{"compound": "La8Bi3Sb3", "space_group": "C2, monoclinic", "method": "r2SCAN+rVV10", "mass density [g/cm³]": 7.50}
{"compound": "melt-quenched amorphous hafnium silicon zirconium oxynitride (Hf0.44Si0.38Zr0.18O1.263N0.491)", "method": "r2SCAN+rVV10", "remark": "a learned potential made the glass", "ρ [g/cm³]": 6.401, "elastic modulus (E) [GPa]": 130.148, "average cation coordination number": 5.227, "average bond length [Å]": 1.996, "per-atom formation energy [eV atom⁻¹]": -2.806}
{"compound": "Hf4NbN5", "space_group": "I4/m, tetragonal", "method": "DFT (r2SCAN)", "mass density [g/cm³]": 12.74, "energy above the convex hull of competing phases [meV per atom]": 47, "atomization energy per atom [eV atom⁻¹]": 7.38, "Fermi-level density of states [per eV per atom]": 0.23}
{"compound": "Li2ZnSiS4", "space_group": "Pc, monoclinic", "method": "DFT (r2SCAN)", "mass density [g/cm³]": 2.52, "energy above the convex hull of competing phases [meV per atom]": -26, "atomization energy per atom [eV atom⁻¹]": 3.82}
{"compound": "melt-quenched amorphous Te0.42Ge0.29In0.19As0.1", "method": "r2SCAN+rVV10", "remark": "a learned potential made the glass", "ρ [g/cm³]": 5.678, "elastic modulus (E) [GPa]": 33.157, "mean number of nearest neighbours": 3.243, "average bond length [Å]": 2.745, "per-atom formation energy [eV atom⁻¹]": -0.067}
{"compound": "YInO2", "space_group": "R-3m, rhombohedral", "method": "r2SCAN+rVV10", "mass density [g/cm³]": 5.82, "atomization energy per atom [eV atom⁻¹]": 5.84, "Fermi-level density of states [per eV per atom]": 0.097}
{"compound": "Ba3SrCa3", "space_group": "R3", "method": "DFT (r2SCAN)", "mass density [g/cm³]": 2.69, "energy above the convex hull of competing phases [meV per atom]": 33, "atomization energy per atom [eV atom⁻¹]": 2.00, "Fermi-level density of states [per eV per atom]": 0.90}
{"compound": "CdC10N2H8Br2", "space_group": "Cmmm, orthorhombic", "method": "r2SCAN+rVV10", "mass density [g/cm³]": 2.53}
{"compound": "GeS", "space_group": "Cmcm, orthorhombic", "method": "r2SCAN+D4", "mass density [g/cm³]": 3.59, "energy above the convex hull of competing phases [meV per atom]": 27, "experiment": "GeS (amorphous): density = 3.31 g/cm³ (red-brown form, specific gravity)"}
{"compound": "melt-quenched amorphous Zr0.58Ta0.36Ti0.06O2.18", "method": "r2SCAN+rVV10", "remark": "a learned potential made the glass", "ρ [g/cm³]": 6.349, "elastic modulus (E) [GPa]": 115.584, "average cation coordination number": 6.226, "average bond length [Å]": 2.069, "per-atom formation energy [eV atom⁻¹]": -3.387}
{"compound": "Cu3Sc2GaO6", "space_group": "P63/mcm", "method": "DFT (r2SCAN)", "mass density [g/cm³]": 5.09, "energy above the convex hull of competing phases [meV per atom]": 35}
{"compound": "KNiPuS3", "space_group": "Cmcm, orthorhombic", "method": "DFT (r2SCAN)", "mass density [g/cm³]": 5.14}
{"compound": "LiNbO3-type ZnGeO3", "method": "r2SCAN+rVV10", "mass density [g/cm³]": 6.57, "energy above the convex hull of competing phases [meV per atom]": 72, "atomization energy per atom [eV atom⁻¹]": 4.62}
{"compound": "Ruddlesden-Popper Sr2TiO4", "method": "DFT (r2SCAN)", "mass density [g/cm³]": 5.00, "energy above the convex hull of competing phases [meV per atom]": -11, "experiment": "density = 4.7 g/cm³"}
{"compound": "melt-quenched amorphous tin indium zinc oxide (In/(Sn+In+Zn) = 0.16, Zn/(Sn+In+Zn) = 0.16)", "method": "r2SCAN+rVV10", "remark": "a learned potential made the glass", "ρ [g/cm³]": 6.51}
{"compound": "amorphous As14Se86", "method": "r2SCAN+rVV10", "remark": "a learned potential made the glass", "ρ [g/cm³]": 4.186, "elastic modulus (E) [GPa]": 11.118, "mean number of nearest neighbours": 2.143, "average bond length [Å]": 2.383, "per-atom formation energy [eV atom⁻¹]": 0.051}
{"compound": "Sc3IrIn5", "space_group": "P-62m, hexagonal", "method": "DFT (r2SCAN)", "mass density [g/cm³]": 7.57, "energy above the convex hull of competing phases [meV per atom]": 31, "atomization energy per atom [eV atom⁻¹]": 4.03, "Fermi-level density of states [per eV per atom]": 0.38}
{"compound": "Mn3Co2Ge5", "space_group": "P2_12_12_1, orthorhombic", "method": "DFT (r2SCAN)", "mass density [g/cm³]": 8.04, "energy above the convex hull of competing phases [meV per atom]": 156, "atomization energy per atom [eV atom⁻¹]": 3.87, "Fermi-level density of states [per eV per atom]": 0.48}
{"compound": "Ta8Al", "space_group": "R-3, rhombohedral", "method": "r2SCAN+D4", "mass density [g/cm³]": 15.32, "energy above the convex hull of competing phases [meV per atom]": 79, "Fermi-level density of states [per eV per atom]": 1.23}
{"compound": "BiSc2O5", "space_group": "Immm, orthorhombic", "method": "r2SCAN+rVV10", "mass density [g/cm³]": 5.69, "energy above the convex hull of competing phases [meV per atom]": 229, "atomization energy per atom [eV atom⁻¹]": 5.81, "Fermi-level density of states [per eV per atom]": 0.16}
{"compound": "CuNbO3", "space_group": "R3c, rhombohedral", "method": "r2SCAN+U+rVV10", "mass density [g/cm³]": 6.14, "energy above the convex hull of competing phases [meV per atom]": 48}
{"compound": "RbKHg2F6", "space_group": "Pmc21", "method": "r2SCAN+rVV10", "mass density [g/cm³]": 6.11, "energy above the convex hull of competing phases [meV per atom]": 8, "atomization energy per atom [eV atom⁻¹]": 3.06}
{"compound": "CoAsS", "space_group": "P2/m, monoclinic", "method": "DFT (r2SCAN)", "mass density [g/cm³]": 6.167, "⟨dNN⟩ [Å]": 2.259, "unit-cell parameter a [Å]": 4.778, "unit-cell edge length b [Å]": 3.344, "unit cell dimension c [Å]": 5.607, "conventional-cell β [deg]": 94.21, "experiment": "CoAsS (cobaltite, Pca21): density = 6.1 g/cm³ (average for natural mineral samples)"}
{"compound": "Ti4CuO2", "space_group": "Cmcm, orthorhombic", "method": "DFT (r2SCAN)", "mass density [g/cm³]": 5.69, "energy above the convex hull of competing phases [meV per atom]": 50, "atomization energy per atom [eV atom⁻¹]": 5.71, "Fermi-level density of states [per eV per atom]": 0.55}